TaZnTl2 (No. 123); r2SCAN meta-GGA; unit cell volume (Z = 1): 80.26 Å³
MgAs4Se8 (No. 12); rev-vdW-DF2; conventional cell volume: 653.0 Å³; number of formula units Z: 2
Cr4N3 (No. 139); r2SCAN meta-GGA; conventional cell volume (14 atoms): 139.4 Å³
CSi2 (No. 8); DFT (PBEsol); unit cell volume (Z = 8): 319.7 Å³
BaSr2Fe2SnO9 (No. 164); r2SCAN meta-GGA; unit cell volume (15 atoms): 184.0 Å³; volume per atom: 12.27 Å³
Mg2SiO4 (No. 70); r²SCAN+D3(BJ); volume of the conventional unit cell: 575.7 Å³; number of atoms in the cell: 56; volume per atom: 10.28 Å³
Ga6NP3Sb2 (No. 156); DFT (PBE); volume of the conventional unit cell: 265.8 Å³; number of atoms in the cell: 12
ScB2N3 (No. 193); DFT-LDA; conventional cell volume: 159.9 Å³; number of formula units Z: 2